When BaSm2CuO5 in No. 62 is calculated with r²SCAN+U, the Ba 5p electron count per atom (filled states) is 5.9, the barium 5p band centre (filled states only, valence band top at zero) is -11.11 eV, the Sm 5d electron count per atom (filled states) is 1.3, the samarium 5d band centre (filled states only, valence band top at zero) is -2.53 eV, the Cu 3d electron count per atom (filled states) is 9.2 and the copper 3d band centre (filled states only, valence band top at zero) is -3.47 eV.